Calculated properties

compound  symmetry  case  method  workfunction [eV]  observed
Mg  Im-3m  (100) surface  r²SCAN  3.5  Mg (P63/mmc): work function 3.7 eV (approximate value)
(11-20) RhTiGe surface  #194  8.6 Å film  PBEsol  4.5  -
(010) LaTe5 surface  #63  -  r²SCAN+D4  5.5  -
Y3Te2Se  I4/mmm  (110) surface, 5.9 Å film  HSE06  3.2  -
Sr2LaTe3  I4/mmm  (110) surface  r²SCAN  2.4  -
PtAuZnGa3  P4/nmm  (203) surface  r²SCAN  4.4  -
(110) ZnAuSc2 surface  #123  top layer AuZn, then 2 Sc  r²SCAN  4.3  -
(310) AuSi surface  #63  -  r²SCAN+rVV10  4.5  -
(101) Ir2RuW3 surface  #123  8.0 Å film  HSE06  4.6  -
(101) Ag4PdCa5 surface  #123  3.5 Å film  HSE06  3.1  -
(001) Y2LaMg2 surface  #63  8.2 Å film  r²SCAN+SOC  3.4  -
ScMnFe  Imma  (011) surface, ending in Fe over Sc  r²SCAN  3.5  -